Simulation summary

When orthorhombic Zr4HfSe10 [Immm] is calculated with r²SCAN, the unit cell volume is 710.6 Å³ and the number of atoms in the cell is 30. When rhombohedral Cd5SSe4 [R3m] is calculated with Stillinger-Weber (force field), the unit cell volume (hexagonal axes) is 812.8 Å³ and the number of formula units Z is 3.